First-principles data

We ran PBE+U on CaVB3O7 (space group Cmme) and found that its total magnetic moment is 0.00 μB/formula unit. When tetragonal CrFeSe$_{2}$ (space group P$\bar{4}$m2) is calculated with DFT (LDA) (remark: another spin order may be lower), the total magnetic moment per formula unit is 2.44 μB.